First-principles data

[hybrid DFT (HSE06)] BiGaO3 (space group Pmc2_1): calculated smallest valence-to-conduction band separation at the same k-point = 3.92 eV, calculated E_g^SOC = 3.37 eV, calculated minimum direct band gap with spin-orbit coupling = 3.63 eV
[r2SCAN+rVV10] Rb2Er2TeS6 (space group C2/m): effective hole mass parallel to b = 0.99 m0, hole effective mass along [100] = 1.1 m0, effective hole mass along the ab-plane normal = 14 m0
[hybrid DFT (HSE06)] Hf5Mo2 (space group I4/mmm): E_form = 0.06 eV per atom
[r2SCAN+rVV10] ordered HgTe0.8Se0.2 (space group R3m): second-order elastic constant C11 = 66.7 GPa, second-order elastic constant C12 = 35.7 GPa, second-order elastic constant C13 = 31.6 GPa, second-order elastic constant C33 = 70.4 GPa, second-order elastic constant C44 = 11.0 GPa, second-order elastic constant C14 = -6.1 GPa
[DFT (r2SCAN)] RbSr(BH4)3 (space group Pna2_1): maximum phonon wavenumber = 2480 cm⁻¹, highest Γ-point LO phonon wavenumber = 2480 cm⁻¹
[hybrid DFT (HSE06)] Cu2CdSnSe2S2 (space group C2): calculated smallest valence-to-conduction band separation at the same k-point = 0.86 eV, calculated E_g^SOC = 0.83 eV, calculated minimum direct band gap with spin-orbit coupling = 0.83 eV
[DFT (r2SCAN)] ScAl (space group P4/mmm): G = 49.8 GPa, modulus of elasticity in tension = 124 GPa, Poisson's ratio ν = 0.25, ρ = 3.09 g cm⁻³, bulk modulus = 81.4 GPa, A^U = 2.3
[DFT (r2SCAN)] Zr4GaC2Bi (space group P-6m2): unscreened Drude plasma energy = 4.17 eV, lowest principal unscreened plasma frequency = 1.98 eV, lowest bulk plasmon energy = 17.02 eV, −ε′/ε″ (633 nm) = 0.11, solar-weighted absorptance of an optically thick sample = 43 %, visible light transmission (VLT) through a 10 nm film = 30 %
[DFT (r2SCAN)] LaAgAl3 (space group I4mm): average volume per atom = 21.1 A^3/atom
[DFT (r2SCAN)] CaRuIrGe2 (space group I-4m2): Ca-3d N(E_F) per eV per Ca atom = 0.38, Ru-4d N(E_F) per eV per Ru atom = 0.84, Ir-5d N(E_F) per eV per Ir atom = 0.37, Ge-4s N(E_F) per eV per Ge atom = 0.070, Ge-4p N(E_F) per eV per Ge atom = 0.23
[DFT (r2SCAN)] ordered Ga0.875Al0.125 (space group Fm-3m): average volume per atom = 17.5 A^3/atom
[r2SCAN+rVV10] Tl3PS4 (space group Pnma), at 300 K: phonon thermal conductivity along the a axis = 0.32 W/m-K, b-direction phonon thermal conductivity k_ph = 0.30 W/m-K, c-axis lattice thermal conductivity = 0.29 W/m-K
[DFT (r2SCAN)] Sc2InN3 (space group P-3m1): total magnetic moment per atom = 0.00 μB/atom
[DFT (r2SCAN)] HfNbMo14 (space group Cmmm): density of states at the Fermi level with spin-orbit coupling = 0.50 per eV per atom
[r2SCAN+rVV10] BiPdCl6 (space group C2/m): effective mass of electrons normal to the (100) plane = 0.73 m0, m_e* along c = 0.92 m0, effective mass of electrons along the crystallographic b axis = 1.3 m0
[r2SCAN and HSE06] double perovskite LiNd2OsO6: ε(0) = 18.4